{"formula": "InSbO3", "sg": "R3m", "xc": "MACE-MPA-0 (machine-learned potential)", "unit cell volume (hexagonal axes) [Å³]": 248.4, "number of formula units Z": 3, "volume per atom [Å³]": 16.56}
{"formula": "TiVNbN3", "sg": "P3m1", "xc": "PET-OMat-S (machine-learned potential)", "volume of the conventional unit cell [Å³]": 58.83, "number of formula units Z": 1, "volume per atom [Å³]": 9.805}
{"formula": "NiAs-type IrSb", "xc": "r2SCAN", "unit cell volume [Å³]": 78.24, "number of formula units Z": 2, "volume per atom [Å³]": 19.56}
{"formula": "Mg3TaRh4", "sg": "Pmmm", "xc": "r2SCAN", "unit cell volume (8 atoms) [Å³]": 121.0}
{"formula": "W2MoO9", "sg": "Cmmm", "xc": "PBE", "unit cell volume [Å³]": 336.9, "number of atoms in the cell": 24, "volume per atom [Å³]": 14.04}
{"formula": "ReCr5", "sg": "Cmmm", "xc": "SevenNet-l3i5 (machine-learned potential)", "cell volume [Å³]": 146.9, "number of atoms in the cell": 12, "volume per atom [Å³]": 12.24}
{"formula": "Pt2Si3", "sg": "P63/mmc", "xc": "r2SCAN-L", "cell volume [Å³]": 161.6, "number of atoms in the cell": 10}
{"formula": "Pr3GaSe2", "sg": "C2/m", "xc": "r2SCAN", "conventional cell volume [Å³]": 678.0, "number of atoms in the cell": 24}
{"formula": "Pb2Ti3O8", "sg": "C2/m", "xc": "r2SCAN+rVV10", "cell volume V (Z = 2) [Å³]": 354.1}
{"formula": "TaW2MoTcO15", "sg": "P-1", "xc": "r2SCAN", "unit cell volume [Å³]": 562.8, "number of atoms in the cell": 40, "volume per atom [Å³]": 14.07}
{"formula": "Cu2ZnGeTe2Se2", "sg": "Fmm2", "xc": "PET-MAD-S 1.6 (machine-learned potential)", "cell volume V (32 atoms) [Å³]": 783.3}
{"formula": "Ru2TaIn", "sg": "Fm-3m", "xc": "r2SCAN", "unit cell volume (16 atoms) [Å³]": 253.4}
{"formula": "VNiSi3", "sg": "P2/m", "xc": "PBEsol", "unit cell volume (Z = 2) [Å³]": 136.7, "volume per atom [Å³]": 13.67}
{"formula": "LaPd2Ge2", "sg": "I4/mmm", "xc": "PBEsol", "unit-cell volume (10 atoms) [Å³]": 189.8}
{"formula": "InV3O8", "sg": "C2/c", "xc": "r2SCAN+U", "cell volume (Z = 8) [Å³]": 1222}
{"formula": "Co3TlInO8", "sg": "Cm", "xc": "r2SCAN+rVV10", "conventional cell volume (Z = 2) [Å³]": 274.9}